{"formula": "SrCaMnNbO6", "sg": "No. 119", "xc": "r2SCAN+U", "size of the Ca NMR quadrupolar coupling C_Q [MHz]": 0.443, "highest pure quadrupole resonance frequency of calcium [MHz]": 0.095, "principal component of the electric field gradient at the manganese site [×10²¹ V/m²]": -4.69, "quadrupole asymmetry parameter for manganese": 0.01, "size of the Mn NMR quadrupolar coupling C_Q [MHz]": 37.5, "highest pure quadrupole resonance frequency of manganese [MHz]": 11.2}
{"formula": "Rb3CdNp2O9", "sg": "P-3m1", "xc": "r2SCAN shifted to the HSE06 gap", "calculated onset energy in excess of the band gap E_g [eV]": 1.12, "optical absorption edge at 10 μm⁻¹ (direct transitions only) [eV]": 3.97, "direct optical absorption coefficient α at λ = 589 nm [per μm]": 0.00, "ideal solar cell efficiency η (thickness L = 0.5 μm, direct absorption) [%]": 1.0}